C7H7MnN7O (Cc) | r²SCAN+rVV10 | average on-site harmonic force constant for manganese 127 N/m | average on-site harmonic force constant for carbon 809 N/m | average on-site harmonic force constant for oxygen 455 N/m | average on-site harmonic force constant for nitrogen 678 N/m | average on-site harmonic force constant for hydrogen 228 N/m
Y6TeO12 (R-3) | DFT (r2SCAN) | average on-site harmonic force constant for yttrium 244 N/m | average on-site harmonic force constant for tellurium 695 N/m | average on-site harmonic force constant for oxygen 193 N/m
Bi2GeO5 (Cm) | DFT (r2SCAN) | average on-site harmonic force constant for bismuth 211 N/m | average on-site harmonic force constant for germanium 504 N/m | average on-site harmonic force constant for oxygen 201 N/m
BaIn2Se2S2 (#66) | r²SCAN+rVV10 | average on-site harmonic force constant for barium 65 N/m | average on-site harmonic force constant for indium 154 N/m | average on-site harmonic force constant for selenium 106 N/m | average on-site harmonic force constant for sulfur 108 N/m